First-principles data

At the PBEsol+DMFT level, CoZrMg [Cmcm, orthorhombic] shows an electronic specific heat coefficient of 5.202 mJ/(mol K²). At the r2SCAN+rVV10 level, SnBa3P3 [P2_1/c, monoclinic] shows a Cv (T = 50 K) of 77.0 J/(mol K), a Cv (T = 100 K) of 126.0 J/(mol K), a Cv (T = 200 K) of 157.5 J/(mol K), a Cv (T = 298 K) of 166.6 J/(mol K), a Cv (T = 600 K) of 172.2 J/(mol K) and a Cv (T = 1000 K) of 173.6 J/(mol K). At the PBEsol+DMFT level, FeSi5 [I4/mcm, tetragonal] (-3% biaxial strain in the (001) plane) shows an electronic specific heat coefficient of 5.472 mJ/(mol K²). At the PBEsol+DMFT level, ordered Zr0.5Ti0.5Te2 [P2/m, monoclinic] (at 1.5 GPa) shows an electronic specific heat coefficient of 2.625 mJ/(mol K²). At the r2SCAN level, FeRu4Ir4 [I4/mmm] shows an energy above hull (E_hull) of 83 meV per atom, an E_coh of 6.49 eV per atom, an electronic DOS g(E_F) of 0.97 per eV per atom, a bare electronic specific heat coefficient γ of 20.61 mJ/(mol K²), a crystallographic density D_x of 16.54 g/cc and an E_form (SOC) of -0.014 eV per atom. At the PBEsol+DMFT level, Al2CoPt2 [I4/mmm, tetragonal] (on the lattice of Ru2CoAl2) shows an electronic specific heat coefficient of 65.90 mJ/(mol K²). At the r2SCAN level, Fe6La12Sb [Im-3, cubic] shows an energy above hull (E_hull) of 177 meV per atom, an E_coh of 4.08 eV per atom, an electronic DOS g(E_F) of 0.97 per eV per atom, a bare electronic specific heat coefficient γ of 43.3 mJ/(mol K²), a crystallographic density D_x of 6.41 g/cc and an E_form (SOC) of 0.004 eV per atom. According to r2SCAN, Ga4ZrSc [Imm2, orthorhombic] has an energy above hull (E_hull) of 1 meV per atom, an E_coh of 4.14 eV per atom, an electronic DOS g(E_F) of 0.37 per eV per atom, a bare electronic specific heat coefficient γ of 5.22 mJ/(mol K²) and a crystallographic density D_x of 6.56 g/cc. At the r2SCAN level, Al4Zr2C5 [R-3m, rhombohedral] shows a Cv (T = 50 K) of 12 J/(mol K), a Cv (T = 100 K) of 56 J/(mol K), a Cv (T = 200 K) of 139 J/(mol K), a Cv (T = 298 K) of 190 J/(mol K), a Cv (T = 600 K) of 248 J/(mol K) and a Cv (T = 1000 K) of 264 J/(mol K). According to PBEsol+DMFT, Y2Co3Ge [P63/mmc] has an electronic specific heat coefficient of 28.512 mJ/(mol K²). At the r2SCAN level, OsHo2Ba3O9 [P-3m1, trigonal] shows an energy above hull (E_hull) of 0.0 meV per atom, an electronic DOS g(E_F) of 0.38 per eV per atom, a bare electronic specific heat coefficient γ of 13.3 mJ/(mol K²), a crystallographic density D_x of 7.81 g/cc, a net magnetisation without the 4f contribution of 2 μB per formula unit and an E_form (SOC) of -2.929 eV per atom. According to r2SCAN, AuHf2C [Cmcm, orthorhombic] has an energy above hull (E_hull) of 5 meV per atom, an E_coh of 6.78 eV per atom, an electronic DOS g(E_F) of 0.50 per eV per atom, a bare electronic specific heat coefficient γ of 4.68 mJ/(mol K²), a crystallographic density D_x of 14.65 g/cc and an E_form (SOC) of -0.857 eV per atom. At the r2SCAN level, Y2Mn4Ga3C3 [C2] shows an energy above hull (E_hull) of 15 meV per atom, an E_coh of 4.75 eV per atom, an electronic DOS g(E_F) of 0.33 per eV per atom, a bare electronic specific heat coefficient γ of 9.4 mJ/(mol K²) and a crystallographic density D_x of 6.53 g/cc. According to r2SCAN, NaTiO5As [P2_1/c, monoclinic] has a Cv (T = 50 K) of 21.6 J/(mol K), a Cv (T = 100 K) of 62.4 J/(mol K), a Cv (T = 200 K) of 117.6 J/(mol K), a Cv (T = 298 K) of 147.2 J/(mol K), a Cv (T = 600 K) of 181.6 J/(mol K) and a Cv (T = 1000 K) of 192.8 J/(mol K). At the r2SCAN level, CuSr2Ba2 [P4/mmm, tetragonal] shows an energy above hull (E_hull) of 66 meV per atom, an E_coh of 2.29 eV per atom, an electronic DOS g(E_F) of 0.91 per eV per atom, a bare electronic specific heat coefficient γ of 10.65 mJ/(mol K²) and a crystallographic density D_x of 3.38 g/cc. According to r2SCAN+rVV10, Ge46As17Te24Se13 glass (remark: a learned potential made the glass) has a vibrational entropy at 300 K of 4.93 k_B per atom and a vibrational zero-point energy of 25.4 meV per atom. At the PBEsol+DMFT level, Co3CuAl3 [R3m] shows an electronic specific heat coefficient of 56.749 mJ/(mol K²). At the PBEsol+DMFT level, the (0001) surface of Co3PtNi3 [P63/m] (6.1 Å film) shows an electronic specific heat coefficient of 282.87 mJ/(mol K²). At the r2SCAN level, Mn2Sc2Ge2C [C2/m, monoclinic] shows an energy above hull (E_hull) of 37 meV per atom, an E_coh of 4.84 eV per atom, an electronic DOS g(E_F) of 0.43 per eV per atom, a bare electronic specific heat coefficient γ of 7.07 mJ/(mol K²) and a crystallographic density D_x of 5.54 g/cc. At the r2SCAN level, Mg4Se7O [R3, rhombohedral] shows an average linear CTE at 300 K of 12.90 ×10⁻⁶ K⁻¹, an average Grüneisen parameter at 300 K of 1.163, a constant-pressure heat capacity (Cp) at 300 K of 278.9 J/(mol K) and a S_298.15 of 387.8 J/(mol K). At the PBEsol+DMFT level, Mg4NiPtS8 [C2/m] (+0.8% uniaxial strain along [100]) shows an electronic specific heat coefficient of 9.60 mJ/(mol K²). At the r2SCAN level, Ni66Si34 glass (remark: a learned potential made the glass) shows a vibrational entropy at 300 K of 3.26 k_B per atom and a vibrational zero-point energy of 43.2 meV per atom. According to PBEsol+DMFT, Rh2B3 [P6_3/mmc, hexagonal] has an electronic specific heat coefficient of 4.985 mJ/(mol K²). According to PBEsol+DMFT, AlMn2B2 MAB phase (+2.4% biaxial strain in the (100) plane, other dimensions held) has an electronic specific heat coefficient of 27.910 mJ/(mol K²). At the r2SCAN, harmonic level, IrFe [Pm-3m, cubic] shows an edge wavenumber ratio ν_high/ν_low for the first gap in the r2SCAN lattice vibration spectrum (1 in the absence of a gap) of 1.33, a phonon zero-point energy computed with the r2SCAN functional of 33.2 meV per atom and a S_vib(298 K, r2SCAN) of 63.6 J/(mol K). According to r2SCAN+rVV10, CrSbSe3 [P2_1/m, monoclinic] has a S_vib at 50 K of 23.0 J/(mol K), a S_vib at 100 K of 67.5 J/(mol K), a S_vib at 200 K of 137.5 J/(mol K), a S_vib at 298 K of 183.5 J/(mol K), a S_vib at 600 K of 268.5 J/(mol K) and a S_vib at 1000 K of 332.0 J/(mol K). At the PBEsol level, Mg2Ni3Si [R-3m] shows a min. optical phonon freq. at Γ (imag. as negative) of 125.9 cm^-1, an average linear CTE at 300 K of 11.53 ×10⁻⁶ K⁻¹, a linear thermal expansivity normal to the c-axis at 300 K of 12.57 ×10⁻⁶ K⁻¹, a c-axis coefficient of thermal expansion (CTE) at 300 K of 9.441 ×10⁻⁶ K⁻¹, an average Grüneisen parameter at 300 K of 1.637 and a constant-pressure heat capacity (Cp) at 300 K of 138.30 J/(mol K). According to r2SCAN+rVV10, Pt2La6Se3S [C2/m, monoclinic] has an energy above hull (E_hull) of 48 meV per atom, an E_coh of 5.98 eV per atom, an electronic DOS g(E_F) of 0.69 per eV per atom, a bare electronic specific heat coefficient γ of 19.6 mJ/(mol K²), a crystallographic density D_x of 7.42 g/cc and an E_form (SOC) of -1.904 eV per atom. According to r2SCAN, Pd2HfMg2 [Cmmm, orthorhombic] has an energy above hull (E_hull) of 90 meV per atom, an E_coh of 4.12 eV per atom, an electronic DOS g(E_F) of 0.47 per eV per atom, a bare electronic specific heat coefficient γ of 5.60 mJ/(mol K²), a crystallographic density D_x of 7.46 g/cc and an E_form (SOC) of -0.520 eV per atom. At the r2SCAN level, Au5Rh3Ba16 [Cm, monoclinic] shows an energy above hull (E_hull) of 7 meV per atom, an E_coh of 3.20 eV per atom, an electronic DOS g(E_F) of 0.63 per eV per atom, a bare electronic specific heat coefficient γ of 35.5 mJ/(mol K²), a crystallographic density D_x of 5.15 g/cc and an E_form (SOC) of -0.447 eV per atom. At the PBEsol+DMFT level, Zn2RuLa3 [P4/mmm, tetragonal] (-2.4% biaxial strain in the (001) plane) shows an electronic specific heat coefficient of 15.744 mJ/(mol K²). According to r2SCAN, quasi-harmonic to first order, at constant pressure, with the electrons' part, if any, AlFe3H [Pm-3m, cubic] has a r2SCAN-calculated heat capacity Cp at 300 K of 98.5 J/(mol K).